Computed values

Calculations on Lu3B5O12 in Pmna, #53 with r2SCAN yield an electron density-of-states effective mass of 1.06 m_0, a valence-band DOS effective mass of 8.58 m_0, a smallest splitting between the lowest and next conduction bands near the conduction band minimum of 0.15 eV, a smallest principal value of the conduction-band effective mass tensor of 0.99 m_0, a largest principal value of the conduction-band effective mass tensor of 1.25 m_0 and an energy separation between the CBM and the opposite-spin conduction band edge of 0.00 eV.